DFT results

When Co2Tl3Cl8 (space group C2/m) is calculated with r2SCAN+U+rVV10, the net spin moment is 0.00 μB per atom.